| Crystal | Space group | Case | Functional | Result |
|---|---|---|---|---|
| P42/mnm MnF2(110) on Fddd RuAl2(111) | - | - | r2SCAN+rVV10 with HSE06 band edges | valence-band edge of the film above that of the substrate -3.29 eV; conduction-band edge of the film above that of the substrate 0.932 eV |
| Ni6GeSb | P4/mmm, tetragonal | - | r²SCAN | theoretical bandgap energy 0.00 eV |
| ZnNb3 | Pm-3m, cubic | same cell size and shape as Zr3Zn | HSE06 | lowest optical phonon frequency at Γ (imaginary shown as negative) 118.8 1/cm |
| SrCs2As2O6 | R-3m, rhombohedral | - | r2SCAN shifted to the HSE06 gap | static refractive index n(0) 1.75; ε∞ 3.06; 589 nm refractive index 1.78; long-wavelength refractive-index anisotropy 0.017; Δn(589 nm) 0.029; Abbe coefficient 38 |